Task: estimate the N12 result for A15 Ti3Pd.
Answer: lowest q = 0 optical phonon frequency ν_opt (minus sign if imaginary) 127.2 cm-1

Q: What does r²SCAN+rVV10 give for TlScTe2 (No. 166) (temp. 300 K)?
A: The a-axis lattice thermal conductivity of a single 100 nm grain is 1.1 W/m-K, the grain-interior phonon thermal conductivity parallel to b at 100 nm grain size is 1.1 W/m-K and the intragrain lattice thermal conductivity along c for a grain size of 100 nm is 0.67 W/m-K.

Q: What does r²SCAN+rVV10 give for BiAsO3 (No. 14)?
A: The energy above hull (E_hull) is 0.0 meV per atom, the cohesive energy per atom is 4.23 eV/atom, the density ρ is 7.38 g cm⁻³ and the formation energy per atom including spin-orbit coupling is -1.307 eV/atom.

Task: estimate the r2SCAN result for Mg14AgIn (P4/mmm).
Answer: shortest Mg–Ag distance 3.03 Å, nearest-neighbour Mg–Mg distance 3.06 Å and shortest Mg–In distance 3.09 Å

Q: What does HSE06 give for BaNiF6 (R-3m)?
A: The calculated minimum direct band gap is 4.07 eV.

Q: What does r2SCAN give for TiFeIr2 (P4/mmm)?
A: The logarithmic derivative of the magnetic moment with respect to volume is 0.98 and the bulk modulus B is 238 GPa.

Q: What does r2SCAN give for GaSnTaO6 (No. 163)?
A: The pressure coefficient of the band gap dE_g/dP is 24.4 meV/GPa, the calculated ∂Eg/∂(ln V) is -5.24 eV and the bulk modulus B is 214 GPa.

Task: estimate the r²SCAN+rVV10 with HSE06 band edges result for a PdSi(111) (Pnma)/BP(110) (F-43m) stack (remark: this method failed a lab check: a barrier's change between two metals on one substrate).
Answer: n-SBH 1.35 eV and p-SBH 0.602 eV